Simulation summary

amorphous 63.9Al2O3–19.7HfO2–16.4SrO (mol%); r2SCAN+rVV10 (remark: a learned potential made the glass); lattice vibrational entropy at room temperature: 1.86 k_B per atom; phonon zero-point energy: 84.5 meV/atom
rhombohedral intermetallic Nb2Fe3Ru (No. 166); r²SCAN; energy above hull (E_hull): 51 meV/atom; cohesive energy per atom: 5.61 eV atom⁻¹; electronic density of states at the Fermi level N(EF): 0.76 per eV per atom; Sommerfeld parameter γ from the bare DOS at EF: 10.74 mJ/(mol K²); volumetric mass density: 8.86 g/cm^3